Calculated properties

Within r²SCAN+U, the (22-3) surface of Ca2W3O8 [Cm] (ending in W2O4 (out of Ca2W3O8) over Ca2W3O8, from the bulk band edges) is found to have a surface ionization energy of 5.18 eV. Within HSE06, the (100) surface of half-Heusler ScPdSb [F-43m] (ending in half a plane of Pd over ScSb, from the bulk band edges) is found to have a surface ionization energy of 3.81 eV.